Simulation summary

At the DFT-r2SCAN level, MnCrB7C [Pm] (remark: another spin order may be lower) shows a total spin moment per formula unit of 0.66 μB. At the r2SCAN+rVV10 level, Ce2P3U [P-3m1] shows a total spin moment per formula unit of 0.75 μB. According to HSE06+D3(BJ), BrDyI [P21/m] (remark: another spin order may be lower) has a total spin moment per formula unit of 4.00 μB. At the DFT-r2SCAN level, HfOSiTe3 [Cmmm] shows a total spin moment per formula unit of 0.00 μB. According to DFT-PBE, AgS2Se [C2] has a total spin moment per formula unit of 0.00 μB. According to DFT-PBEsol, MnSn2 [I4/mcm] (remark: other calculations of this phase find no net moment) has a total spin moment per formula unit of 1.98 μB. At the r2SCAN+rVV10 level, RaBi2Te4 [Pnma] shows a total spin moment per formula unit of 0.00 μB. According to DFT-r2SCAN, Co3Li4Nb2O16Ti3 [Cm] has a total spin moment per formula unit of 0.00 μB. According to r2SCAN0, monoclinic MoO2 [P21/c] has a total spin moment per formula unit of 0.00 μB. According to DFT-r2SCAN, AgCr3O6 [C2/m] (remark: another spin order may be lower) has a total spin moment per formula unit of 7.0 μB. At the DFT-r2SCAN level, Sn5Sr3 [Cmcm] shows a total spin moment per formula unit of 0.00 μB. According to DFT-r2SCAN, Ag2HgS3SnTe [P1] has a total spin moment per formula unit of 0.00 μB. According to DFT-HSE06, Al14O24Zn3 [I-4m2] has a total spin moment per formula unit of 0.00 μB. According to DFT-r2SCAN, BaGeO6Te [P312] has a total spin moment per formula unit of 0.00 μB. At the DFT-HSE06 level, CoWN2 [P63mc] (remark: not the ground state) shows a total spin moment per formula unit of 2.82 μB. According to DFT-r2SCAN, BaZrF6 [R-3] has a total spin moment per formula unit of 0.00 μB. According to DFT-r2SCAN, LaVO4 [I41/a] has a total spin moment per formula unit of 0.00 μB. According to PBEsol+SOC, Cl6Cs2NaTb [Fm-3m] (remark: other calculations of this phase find no net moment) has a total spin moment per formula unit of 5.94 μB. According to r2SCAN+rVV10, BaAsO2I [Cmcm] has a total spin moment per formula unit of 0.00 μB. At the r2SCAN+U level, AlFeMo2Na2O10 [P1] shows a total spin moment per formula unit of 0.00 μB. At the r2SCAN0 level, KO10V4 [Cmcm] (remark: in its own antiferromagnetic order) shows a total spin moment per formula unit of 0.00 μB. According to PBE+D3(BJ), HfSnTe6V [P3m1] (remark: another spin order may be lower) has a total spin moment per formula unit of 1.39 μB. At the DFT-r2SCAN level, VRuRhGa [F-43m] shows a total spin moment per formula unit of 1.0 μB. According to DFT-r2SCAN, As5O14Sc [Pnma] has a total spin moment per formula unit of 0.00 μB.